Simulation summary

We ran r²SCAN on BaRh2B2N (I4/mmm) and found that its K0 is 171 GPa.
When W2CrIr9 (P4/mmm) is calculated with r²SCAN, the K0 is 342 GPa.
When Be1 Ca7 Mn8 O48 Te8 (P3, #143) is calculated with r²SCAN+U, the K0 is 104 GPa.
When Co4 Ga1 Ge2 Li1 (P4/mmm, #123) (1/1 superlattice) is calculated with PET-OMat-S (machine-learned potential), the K0 is 159 GPa.
When Al1 N8 Ti7 (Fm3̄m, #225) is calculated with r²SCAN, the K0 is 293 GPa.
When Au4 Sc1 Si2 (Cmmm, #65) is calculated with r²SCAN, the K0 is 127 GPa.
We ran r²SCAN on Rh3ZnAl2 (P4/mmm) and found that its K0 is 209 GPa.
When Ga1 Mo2 Ru3 (P4/mmm, #123) is calculated with r²SCAN, the K0 is 272 GPa.